## PbTe2 (space group #205), (100) facet, terminated by Te over Pb, from the bulk band edges
r2SCAN+rVV10 results
surface ionization energy: 4.19 eV

## AuInSe2 (space group #121), (103) facet, terminated by Se over In, from the bulk band edges
r2SCAN+rVV10 results
surface ionization energy: 6.03 eV

## Ca3Al3TaSi2O14 (space group P321), (10-10) surface, ending in O over Ca, from the bulk band edges
DFT-HSE06 results
surface ionization energy: 8.65 eV

## SrAg2GeF8 (space group #10), (001) facet, terminated by F over 2 Ag, from the bulk band edges
DFT-r2SCAN results
surface ionization energy: 5.24 eV

## Sr2GaTaO6 (space group I4/m), (101) surface, ending in half a plane of Ga over O, from the bulk band edges
DFT-HSE06 results
surface ionization energy: 5.72 eV

## ZrTiO4, film with its surfaces parallel to the (110) planes, ~7 Å thick ({100} of the parent tetragonal lattice), outermost O replaced by S
DFT-PBEsol results
ionization energy: 6.77 eV

## ZrTi3Se8, two-dimensional (2D) nanosheet
HISS results
ionization energy: 5.95 eV

## SrCaHgAs2 (space group #36), (010) facet, 17.0 Å thick layer
SG4 results
surface ionization energy: 2.55 eV

## YGe2Si6O (space group #166), (0001) facet
DFT-r2SCAN results
surface ionization energy: 3.00 eV

## Rb4CaBr6 (space group R-3c), (01-12) surface, ending in half a plane of Rb over Br, from the bulk band edges
DFT-HSE06 results
surface ionization energy: 5.70 eV

## K4SiSe2S2 (space group #18), (011) facet
r2SCAN+rVV10 results
surface ionization energy: 3.64 eV

## Li2CaI4 (space group #12), (110) facet, 13.0 Å thick layer
TASK results
surface ionization energy: 6.92 eV